AuPO4 (C2/c) | r2SCAN meta-GGA | unit cell volume (Z = 4) 338.2 Å³
intermetallic Pt5Ga (P-1) | r2SCAN meta-GGA | unit cell volume 90.59 Å³ | number of formula units Z 1
copper zinc fluoride CuZn2F6 (P4_2/mnm) | r2SCAN meta-GGA | volume of the unit cell (18 atoms) 204.7 Å³
intermetallic Ba2CdCu (R3m) | HISS | volume of the conventional unit cell (hexagonal axes) 512.5 Å³ | number of atoms in the cell 12
intermetallic Hf3NiPt2Sn3 (Imm2) | r2SCAN meta-GGA | unit cell volume (18 atoms) 368.6 Å³ | volume per atom 20.48 Å³
C9H3Br2NO2S (C2/c) | rVV10 | unit cell volume 1927 Å³ | number of formula units Z 8
MgFeO2 (P-1) | r²SCAN+U | cell volume 156.6 Å³ | number of atoms in the cell 16
TaSi2AsP3 (Pnma) | r2SCAN meta-GGA | cell volume 570.1 Å³ | number of atoms in the cell 28
BONH2 (Pna2_1) | r2SCAN meta-GGA | cell volume (20 atoms) 123.2 Å³
nickel zinc oxide Ni3ZnO7 (R-3) | DFT (PBEsol) | unit-cell volume (hexagonal axes) 661.9 Å³ | number of atoms in the cell 66
calcium iron scandium oxide CaFeScO4 (P2_1/c) | r²SCAN+U | unit cell volume 628.3 Å³ | number of atoms in the cell 56
TaAl3 (Pm-3m) | OFR2 | cell volume 62.14 Å³ | number of atoms in the cell 4
intermetallic Hg2GaAl (C2/m) | r2SCAN meta-GGA | cell volume V 165.4 Å³ | number of formula units Z 2
silver tin arsenide Ag3Sn6As (Pm) | r2SCAN meta-GGA | unit cell volume 2278 Å³ | number of atoms in the cell 80
intermetallic HgTiPt2 (Fm-3m) | DFT (PBE) | unit cell volume 272.3 Å³ | number of atoms in the cell 16
MgO4 (P2/m) | rVV10 | cell volume V (Z = 1) 60.27 Å³
intermetallic BaCuSn (P6_3/mmc) | DFT (PBE) | volume of the unit cell 183.8 Å³ | number of atoms in the cell 6
potassium magnesium arsenide KMgAs (P4/nmm) | r²SCAN+rVV10 | unit-cell volume 158.1 Å³ | number of atoms in the cell 6
Ga2GeSe (I-42d) | r2SCAN meta-GGA | conventional cell volume 380.5 Å³ | number of formula units Z 4 | volume per atom 23.78 Å³
CsKIn2O2 (P1) | DFT-LDA | cell volume V 141.9 Å³ | number of formula units Z 1
sodium gallium zirconium oxide NaGaZrO4 (Pmc2_1) | r2SCAN meta-GGA | cell volume (28 atoms) 315.0 Å³
intermetallic Ir5Pt (Cmmm) | DFT (PBEsol) | unit cell volume 170.5 Å³ | number of formula units Z 2
LuIr2 (Fd-3m) | LAK | volume of the conventional unit cell (24 atoms) 426.0 Å³
mercury zinc selenide HgZnSe2 (Cm) | Stillinger-Weber (force field) | volume of the unit cell 202.2 Å³ | number of formula units Z 2